First-principles data

Crystal	Space group	Case	Method	Remark	Result
ZnP4	P41212, tetragonal	C_P, site 8b at 0.07 0.68 0.8	r2SCAN with HSE06 band edges	further charges may be stable	ZPL (e⁻ capture at q = 0) 1.00 eV; relaxation energy for electron capture in charge state 0 0.36 eV; mean energy of the phonons coupled to electron capture by a center of charge 0 25 meV; classical electron capture barrier for charge state 0 0.28 eV; emission peak energy for radiative electron capture in charge state 0 0.64 eV; emission FWHM at 300 K for electron capture in charge state 0 0.33 eV
CdTa2	Fmmm, orthorhombic	-	PET-MAD-S 1.6 (machine-learned potential)	-	polycrystalline shear modulus in the Voigt-Reuss-Hill approximation 60.57 GPa; aggregate Young's modulus Y (VRH) 159.6 GPa; ν_VRH 0.317; polycrystalline P-wave velocity 3.998 km s⁻¹; vt (polycrystal) 2.068 km s⁻¹; ΘD (elastic) 260.4 K